First-principles data

Formula	Space group	Functional	Remark	Result
Pt2Ta2GeSi	Pmc21, orthorhombic	vdW-DF2	-	unit cell volume 206.2 Å³; number of formula units Z 2
LaRhPdGa2	P4/nmm	PET-OMat-S (machine-learned potential)	-	unit cell volume (10 atoms) 196.1 Å³
Sn2Sc2Sr2O	I4/mmm, tetragonal	HSE	-	unit cell volume (Z = 2) 353.2 Å³
Ta3HfSi4	Pmm2, orthorhombic	GGA-PBEsol	-	volume of the unit cell 128.2 Å³; number of atoms in the cell 8
Rb2CaZn2Se4	C2/m	HSE	-	unit cell volume 515.0 Å³; number of atoms in the cell 18; volume per atom 28.61 Å³
AgCuW10	Immm, orthorhombic	GGA-PBEsol	-	volume of the conventional unit cell 374.0 Å³; number of atoms in the cell 24; volume per atom 15.58 Å³
Rh2Mo	Cmcm, orthorhombic	r²SCAN	-	conventional cell volume (12 atoms) 170.0 Å³
Sb4SeTe5	C2/m	LDA	-	unit cell volume 613.3 Å³; number of formula units Z 2; volume per atom 30.67 Å³
TaKO3	Cmcm, orthorhombic	GGA-PBE	-	cell volume V (20 atoms) 411.8 Å³; volume per atom 20.59 Å³
CO2	P6222, hexagonal	GGA-PBE	-	cell volume V (9 atoms) 75.08 Å³
TiZrPbSnO6	Imm2, orthorhombic	GGA-PBEsol	-	volume of the unit cell (20 atoms) 267.2 Å³
CsI	Fm-3m, cubic	r²SCAN	-	unit cell volume 472.2 Å³; number of atoms in the cell 8; volume per atom 59.03 Å³
Y3ZrCo6Al2	R3m	r²SCAN+rVV10	-	conventional cell volume (hexagonal axes, 36 atoms) 547.7 Å³
MgCaSe2	P4/mmm, tetragonal	r²SCAN	-	cell volume (4 atoms) 94.25 Å³; volume per atom 23.56 Å³
BaZnCuSi	R3m	PET-MAD-S 1.6 (machine-learned potential)	-	volume of the conventional unit cell (hexagonal axes, 12 atoms) 265.1 Å³
CoTi4Zr	C2/m, monoclinic	r²SCAN	-	conventional cell volume (Z = 2) 203.4 Å³
In2Na4H	Cmmm, orthorhombic	r²SCAN+rVV10	-	volume of the conventional unit cell 328.7 Å³; number of atoms in the cell 14
CoRuSi2	P4mm	PET-OMat-S (machine-learned potential)	-	volume of the conventional unit cell 49.62 Å³; number of formula units Z 1
SrTa3O4	Amm2	r²SCAN	-	volume of the conventional unit cell 1138 Å³; number of atoms in the cell 80
Al4PtIr3	Pmmm, orthorhombic	HSE12s	-	unit cell volume (Z = 1) 108.1 Å³
PbZn3	Pm-3m, cubic	GGA-PBEsol	-	unit-cell volume 75.27 Å³; number of formula units Z 1
Ni4Sr3Ge4	Immm, orthorhombic	r²SCAN	-	cell volume V 434.7 Å³; number of atoms in the cell 22; volume per atom 19.76 Å³
ordered Zr0.5Ti0.5Cu	P4mm, tetragonal	MACE-MPA-0 (machine-learned potential)	-	volume of the conventional unit cell 193.0 Å³; number of atoms in the cell 12
Al2SnFe3	P4/mmm, tetragonal	HSE03	doubtful	conventional cell volume (Z = 1) 93.00 Å³
MoP	P63/mmc, hexagonal	r²SCAN	-	unit-cell volume 57.78 Å³; number of formula units Z 2
YLa2CaS4	P2/m, monoclinic	r²SCAN	-	conventional cell volume (Z = 1) 189.4 Å³; volume per atom 23.68 Å³
Ti2CuTe4	C2/m, monoclinic	r²SCAN	-	unit cell volume 339.4 Å³; number of atoms in the cell 14
WCsBr6	C2/c, monoclinic	r²SCAN+U+rVV10	-	cell volume V (Z = 4) 1030 Å³
Ga2InScO6	R3, rhombohedral	SevenNet-l3i5 (machine-learned potential)	-	conventional cell volume (hexagonal axes) 337.5 Å³; number of atoms in the cell 30
ZrYGe2	Amm2, orthorhombic	GGA-PBE	-	cell volume 166.3 Å³; number of atoms in the cell 8
Ga5Ba4LiSe12	P-421c, tetragonal	LDA	-	volume of the unit cell 1148 Å³; number of atoms in the cell 44
HfCuF6	P-1, triclinic	GGA-PBEsol	-	cell volume V 125.9 Å³; number of formula units Z 1; volume per atom 15.74 Å³